[r²SCAN + spin-orbit coupling] BiInS3 (space group P21/m) (remark: The undoped crystal's own electrons and holes change the coefficient by 10 μV/K or more up to 10¹⁸ per cm³ at 900 K, and the second set's often at heavier doping and lower temperature too. Those values hang on the gap, and on giving electrons and holes the same relaxation time. r2SCAN usually makes a gap too narrow. HSE06 gives these bands a gap of 1.39 eV): Seebeck coefficient S (undoped, DOS scattering, 600 K) = -864 μV/K, Seebeck coefficient S (undoped, DOS scattering, 900 K) = -553 μV/K
[r²SCAN + spin-orbit coupling] As₂Te₂S (space group P1̄, No. 2) (remark: The undoped crystal's own electrons and holes change the coefficient by 10 μV/K or more up to 10¹⁹ per cm³ at 600 K and up to 10²⁰ at 900 K, and the second set's often at heavier doping and lower temperature too. Those values, of which some even have their sign reversed, hang on the gap, and on giving electrons and holes the same relaxation time. r2SCAN usually makes a gap too narrow. HSE06 gives these bands a gap of 0.74 eV): Seebeck coefficient S (undoped, DOS scattering, 300 K) = -574 μV/K, Seebeck coefficient S (undoped, DOS scattering, 600 K) = -308 μV/K, Seebeck coefficient S (undoped, DOS scattering, 900 K) = -249 μV/K
[r²SCAN + spin-orbit coupling] barium cadmium arsenide Ba₂Cd₂As₃ (space group C2/m, No. 12) (remark: The undoped crystal's own electrons and holes change the coefficient by 10 μV/K or more up to 10¹⁹ per cm³ at 600 K and up to 10¹⁹ at 900 K, and the second set's often at heavier doping and lower temperature too. Those values, of which some even have their sign reversed, hang on the gap, and on giving electrons and holes the same relaxation time. r2SCAN usually makes a gap too narrow. HSE06 gives these bands a gap of 0.65 eV): Seebeck coefficient S (undoped, DOS scattering, 300 K) = -419 μV/K, Seebeck coefficient S (undoped, DOS scattering, 600 K) = -150 μV/K, Seebeck coefficient S (undoped, DOS scattering, 900 K) = -76 μV/K
[r²SCAN + spin-orbit coupling] K₂PdCl₄ (potassium palladium(II) chloride) (space group P4/mmm, No. 123): Seebeck coefficient S (undoped, DOS scattering, 900 K) = -884 μV/K
[HSE06 + spin-orbit coupling] ordered Hg₀.₅Cd₀.₅Te (space group R3m, No. 160): Seebeck coefficient S (undoped, DOS scattering, 300 K) = -503 μV/K, Seebeck coefficient S (undoped, DOS scattering, 600 K) = -235 μV/K, Seebeck coefficient S (undoped, DOS scattering, 900 K) = -156 μV/K
[r²SCAN + spin-orbit coupling] Ag₆TeO₆ (silver orthotellurate) (space group R3̄, No. 148) (remark: The undoped crystal's own electrons and holes change the coefficient by 10 μV/K or more up to 10¹⁹ per cm³ at 600 K and up to 10²⁰ at 900 K, and the second set's often at heavier doping and lower temperature too. Those values, of which some even have their sign reversed, hang on the gap, and on giving electrons and holes the same relaxation time. r2SCAN usually makes a gap too narrow. HSE06 gives these bands a gap of 1.20 eV): Seebeck coefficient S (undoped, DOS scattering, 300 K) = -687 μV/K, Seebeck coefficient S (undoped, DOS scattering, 600 K) = -351 μV/K, Seebeck coefficient S (undoped, DOS scattering, 900 K) = -247 μV/K
[HSE06 + spin-orbit coupling] Sr3Si2P4 (space group C2/c): Seebeck coefficient S (undoped, DOS scattering, 900 K) = -834 μV/K
[HSE06 + spin-orbit coupling] TiS3 (space group P21/m): Seebeck coefficient S (undoped, DOS scattering, 600 K) = 93 μV/K, Seebeck coefficient S (undoped, DOS scattering, 900 K) = 79 μV/K
[r²SCAN + spin-orbit coupling] intermetallic HoCuPb (space group P6₃mc, No. 186) (remark: The undoped crystal's own electrons and holes change the coefficient by 10 μV/K or more up to 10²⁰ per cm³ at 300 K, up to 10²⁰ at 600 K and up to 10²¹ at 900 K, and the second set's often at heavier doping and lower temperature too. Those values, of which some even have their sign reversed, hang on the overlap, and on giving electrons and holes the same relaxation time. r2SCAN can close a real gap. In the DFT code and without spin-orbit coupling, HSE06 gives these bands no gap): Seebeck coefficient S (undoped, DOS scattering, 300 K) = 5 μV/K, Seebeck coefficient S (undoped, DOS scattering, 600 K) = 14 μV/K, Seebeck coefficient S (undoped, DOS scattering, 900 K) = 18 μV/K
[r²SCAN + spin-orbit coupling] monoclinic arsenic(III) selenide (space group P2₁/c, No. 14): Seebeck coefficient S (undoped, DOS scattering, 900 K) = 215 μV/K
[r²SCAN + spin-orbit coupling] copper hafnium telluride Cu₂HfTe₃ (space group C2/m, No. 12) (remark: The undoped crystal's own electrons and holes change the coefficient by 10 μV/K or more up to 10¹⁹ per cm³ at 300 K, up to 10¹⁹ at 600 K and up to 10²⁰ at 900 K, and the second set's often at heavier doping and lower temperature too. Those values, of which some even have their sign reversed, hang on the gap, and on giving electrons and holes the same relaxation time. r2SCAN usually makes a gap too narrow. HSE06 gives these bands a gap of 0.41 eV): Seebeck coefficient S (undoped, DOS scattering, 300 K) = 204 μV/K, Seebeck coefficient S (undoped, DOS scattering, 600 K) = 108 μV/K, Seebeck coefficient S (undoped, DOS scattering, 900 K) = 61 μV/K
[r²SCAN + spin-orbit coupling] Rh₅Mg₂GeB₂ (space group P4/mbm, No. 127) (remark: The undoped crystal's own electrons and holes change the coefficient by 10 μV/K or more up to 10²⁰ per cm³ at 300 K, up to 10²⁰ at 600 K and up to 10²¹ at 900 K, and the second set's often at heavier doping and lower temperature too. Those values hang on the overlap, and on giving electrons and holes the same relaxation time. r2SCAN can close a real gap): Seebeck coefficient S (undoped, DOS scattering, 300 K) = 9 μV/K, Seebeck coefficient S (undoped, DOS scattering, 600 K) = 25 μV/K, Seebeck coefficient S (undoped, DOS scattering, 900 K) = 33 μV/K
[r²SCAN + spin-orbit coupling] AsP₃ (space group Cm, No. 8) (remark: The undoped crystal's own electrons and holes change the coefficient by 10 μV/K or more up to 10¹⁹ per cm³ at 300 K, up to 10²⁰ at 600 K and up to 10²⁰ at 900 K, and the second set's often at heavier doping and lower temperature too. Those values, of which some even have their sign reversed, hang on the gap, and on giving electrons and holes the same relaxation time. r2SCAN usually makes a gap too narrow. HSE06 gives these bands a gap of 0.55 eV): Seebeck coefficient S (undoped, DOS scattering, 300 K) = -173 μV/K, Seebeck coefficient S (undoped, DOS scattering, 600 K) = -63 μV/K, Seebeck coefficient S (undoped, DOS scattering, 900 K) = -28 μV/K
[r²SCAN + spin-orbit coupling] PdGeS (space group Pca2₁, No. 29) (remark: The undoped crystal's own electrons and holes change the coefficient by 10 μV/K or more up to 10¹⁸ per cm³ at 300 K, up to 10¹⁹ at 600 K and up to 10²⁰ at 900 K, and the second set's often at heavier doping and lower temperature too. Those values, of which some even have their sign reversed, hang on the gap, and on giving electrons and holes the same relaxation time. r2SCAN usually makes a gap too narrow. HSE06 gives these bands a gap of 0.46 eV): Seebeck coefficient S (undoped, DOS scattering, 300 K) = -431 μV/K, Seebeck coefficient S (undoped, DOS scattering, 600 K) = -239 μV/K, Seebeck coefficient S (undoped, DOS scattering, 900 K) = -167 μV/K
[HSE06 + spin-orbit coupling] alpha-titanium nitride bromide (space group Pmmn, No. 59): Seebeck coefficient S (undoped, DOS scattering, 900 K) = 43 μV/K
[r²SCAN + spin-orbit coupling] Cs₂SiP₂ (space group Ibam, No. 72): Seebeck coefficient S (undoped, DOS scattering, 900 K) = 420 μV/K
[HSE06 + spin-orbit coupling] ordered Sr₀.₅Ca₀.₅As (space group P6̄2m, No. 189): Seebeck coefficient S (undoped, DOS scattering, 300 K) = 415 μV/K, Seebeck coefficient S (undoped, DOS scattering, 600 K) = 178 μV/K, Seebeck coefficient S (undoped, DOS scattering, 900 K) = 49 μV/K
[r²SCAN + spin-orbit coupling] Sr2ZnBiP (space group P21/m) (remark: The undoped crystal's own electrons and holes change the coefficient by 10 μV/K or more up to 10¹⁸ per cm³ at 600 K and up to 10¹⁹ at 900 K, and the second set's often at heavier doping and lower temperature too. Those values hang on the gap, and on giving electrons and holes the same relaxation time. r2SCAN usually makes a gap too narrow): Seebeck coefficient S (undoped, DOS scattering, 300 K) = 756 μV/K, Seebeck coefficient S (undoped, DOS scattering, 600 K) = 381 μV/K, Seebeck coefficient S (undoped, DOS scattering, 900 K) = 256 μV/K
[r²SCAN + spin-orbit coupling] MgGaN (space group P4/nmm) (remark: The undoped crystal's own electrons and holes change the coefficient by 10 μV/K or more up to 10²¹ per cm³ at 300 K, up to 10²¹ at 600 K and up to 10²¹ at 900 K, and the second set's often at heavier doping and lower temperature too. Those values, of which some even have their sign reversed, hang on the overlap, and on giving electrons and holes the same relaxation time. r2SCAN can close a real gap): Seebeck coefficient S (undoped, DOS scattering, 300 K) = -3 μV/K, Seebeck coefficient S (undoped, DOS scattering, 600 K) = -5 μV/K, Seebeck coefficient S (undoped, DOS scattering, 900 K) = -8 μV/K
[r²SCAN + spin-orbit coupling] BaAgBiTe3 (space group P21/m) (remark: The undoped crystal's own electrons and holes change the coefficient by 10 μV/K or more up to 10¹⁸ per cm³ at 300 K, up to 10¹⁹ at 600 K and up to 10²⁰ at 900 K, and the second set's often at heavier doping and lower temperature too. Those values, of which some even have their sign reversed, hang on the gap, and on giving electrons and holes the same relaxation time. r2SCAN usually makes a gap too narrow. HSE06 gives these bands a gap of 0.54 eV): Seebeck coefficient S (undoped, DOS scattering, 300 K) = -516 μV/K, Seebeck coefficient S (undoped, DOS scattering, 600 K) = -278 μV/K, Seebeck coefficient S (undoped, DOS scattering, 900 K) = -190 μV/K
[r²SCAN + spin-orbit coupling] CuY₃GeSe₇ (space group P6₃, No. 173): Seebeck coefficient S (undoped, DOS scattering, 900 K) = -546 μV/K
[r²SCAN + spin-orbit coupling] D022 vanadium trialuminide (space group I4/mmm, No. 139) (remark: The undoped crystal's own electrons and holes change the coefficient by 10 μV/K or more up to 10²¹ per cm³ at 300 K, up to 10²¹ at 600 K and up to 10²¹ at 900 K, and the second set's often at heavier doping and lower temperature too. Those values hang on the overlap, and on giving electrons and holes the same relaxation time. HSE06 gives these bands no gap): Seebeck coefficient S (undoped, DOS scattering, 300 K) = -105 μV/K, Seebeck coefficient S (undoped, DOS scattering, 600 K) = -74 μV/K, Seebeck coefficient S (undoped, DOS scattering, 900 K) = -61 μV/K
[r²SCAN + spin-orbit coupling] AlGaMgTe₃Se (space group P1, No. 1): Seebeck coefficient S (undoped, DOS scattering, 900 K) = -891 μV/K
[r²SCAN + spin-orbit coupling] SbAsTe3 (space group C2/m) (remark: The undoped crystal's own electrons and holes change the coefficient by 10 μV/K or more up to 10¹⁸ per cm³ at 300 K, up to 10¹⁹ at 600 K and up to 10²⁰ at 900 K, and the second set's often at heavier doping and lower temperature too. Those values, of which some even have their sign reversed, hang on the gap, and on giving electrons and holes the same relaxation time. r2SCAN usually makes a gap too narrow. HSE06 gives these bands a gap of 0.35 eV): Seebeck coefficient S (undoped, DOS scattering, 300 K) = 208 μV/K, Seebeck coefficient S (undoped, DOS scattering, 600 K) = 6 μV/K, Seebeck coefficient S (undoped, DOS scattering, 900 K) = -52 μV/K